DFT results

Calculations on a nitrogen-for-oxygen substitution in ordered inverse spinel Zn2TiO4 (on the 8d position, fractional coordinates 0.02, 0.26, 0.25) with r2SCAN with HSE06 band edges yield a number of unpaired electrons in the +1 charge state of 2, a number of unpaired electrons in the 0 charge state of 1 and a number of unpaired electrons in the -1 charge state of 0.00.